Ti2Ge2O7 in C2/m, #12 by PBEsol+DMFT → electronic heat capacity coefficient γ 34.19 mJ/(mol K²)